Simulation summary

Calculations on Y4Rh2Ir (space group R-3m) with r²SCAN yield an interband ε2 (3 eV) of 8.9 and an interband ε2 (5 eV) of 10. With r²SCAN, we obtain for HfZr2IrAg2Al3 (space group Amm2) an interband ε2 (0.5 eV) of 46, an interband ε2 (0.75 eV) of 31, an interband ε2 (1 eV) of 30, an interband ε2 (1.25 eV) of 28, an interband ε2 (1.5 eV) of 24 and an interband ε2 (2 eV) of 15. Calculations on Pd8Zn2S (space group Immm) with r²SCAN yield an interband ε2 (3 eV) of 12 and an interband ε2 (5 eV) of 5.4. Calculations on Ti3PtN (space group I4/mcm) with r²SCAN yield an interband ε2 (0.5 eV) of 39, an interband ε2 (0.75 eV) of 36, an interband ε2 (1 eV) of 32, an interband ε2 (1.25 eV) of 32, an interband ε2 (1.5 eV) of 28 and an interband ε2 (2 eV) of 18. Calculations on Sr₂Pd₃PtGe₄ (space group P4̄m2) with r²SCAN yield an interband ε2 (3 eV) of 4.6 and an interband ε2 (5 eV) of 6.8. Calculations on Ta₄W₃ (space group Cm) with r²SCAN yield an interband ε2 (0.5 eV) of 82, an interband ε2 (0.75 eV) of 57, an interband ε2 (1 eV) of 28, an interband ε2 (1.25 eV) of 20, an interband ε2 (1.5 eV) of 18 and an interband ε2 (2 eV) of 20. Calculations on CeYP₂ (space group R3̄m) with r²SCAN yield an interband ε2 (3 eV) of 9.6 and an interband ε2 (5 eV) of 8.3. With r²SCAN, we obtain for CaMg3In9 (space group C2/m) an interband ε2 (0.5 eV) of 177, an interband ε2 (0.75 eV) of 101, an interband ε2 (1 eV) of 61, an interband ε2 (1.25 eV) of 44, an interband ε2 (1.5 eV) of 34 and an interband ε2 (2 eV) of 24. With r²SCAN, we obtain for Mg3ZrCu8 (space group P3m1) an interband ε2 (0.5 eV) of 148, an interband ε2 (0.75 eV) of 82, an interband ε2 (1 eV) of 61, an interband ε2 (1.25 eV) of 40, an interband ε2 (1.5 eV) of 26 and an interband ε2 (2 eV) of 18. Calculations on RhZn₃ (space group I4/mmm) with r²SCAN yield an interband ε2 (3 eV) of 11 and an interband ε2 (5 eV) of 8.6. Calculations on V₆PdSn (space group Pm3̄) with r²SCAN yield an interband ε2 (0.5 eV) of 76, an interband ε2 (0.75 eV) of 61, an interband ε2 (1 eV) of 48, an interband ε2 (1.25 eV) of 46, an interband ε2 (1.5 eV) of 42 and an interband ε2 (2 eV) of 29. With r²SCAN, we obtain for TiVRuAl (space group F4̄3m) an interband ε2 (3 eV) of 29 and an interband ε2 (5 eV) of 8.5.